Computed values

[LDA] Na₂Ga₂SeTe₃ [#5]: unit-cell volume = 476.6 Å³, number of formula units Z = 2
[r2SCAN] Ca₂Cu₂Ga [#71]: unit cell volume (Z = 2) = 205.0 Å³
[PBEsol] CuPt-ordered In2PAs [R3m]: conventional cell volume (hexagonal axes) = 321.5 Å³, number of formula units Z = 3, volume per atom = 26.79 Å³
[PBE] ordered Ta₀.₅Nb₀.₅C [#12]: unit cell volume = 180.0 Å³, number of atoms in the cell = 16
[rev-vdW-DF2] Sn₂Sb₂Te₅ [#156]: volume of the unit cell = 294.9 Å³, number of formula units Z = 1, volume per atom = 32.77 Å³
[r2SCAN] SnSi2 [Fm-3m]: volume of the conventional unit cell (Z = 4) = 275.9 Å³, volume per atom = 22.99 Å³
[PET-MAD-S 1.6 (machine-learned potential)] TaNb₂N₃ [#187]: unit cell volume (6 atoms) = 65.23 Å³, volume per atom = 10.87 Å³
[PBE] LaCuAsCl [#160]: unit cell volume (hexagonal axes, Z = 3) = 408.8 Å³, volume per atom = 34.06 Å³
[r2SCAN+U+rVV10] CsTl₂MnBr₅ [#140]: unit cell volume (Z = 4) = 1201 Å³
[PBE] MgIn3 [Pm-3m]: conventional cell volume = 101.5 Å³, number of atoms in the cell = 4
[r2SCAN] ErZnIn [#194]: volume of the conventional unit cell = 131.2 Å³, number of formula units Z = 2
[r2SCAN] Sr2Pt3ZnAl4 [P-4m2]: unit cell volume (10 atoms) = 199.0 Å³, volume per atom = 19.90 Å³
[GFN1-xTB (tight binding)] B2NAs [I-42d]: unit cell volume (Z = 4) = 147.7 Å³
[MACE-MPA-0 (machine-learned potential)] FePt₂ [#139]: unit cell volume = 87.58 Å³, number of atoms in the cell = 6
[PET-OMat-S (machine-learned potential)] platinum ditelluride [#58]: unit-cell volume = 158.0 Å³, number of formula units Z = 2
[PBEsol] InBNSb [P3m1]: volume of the unit cell = 68.33 Å³, number of atoms in the cell = 4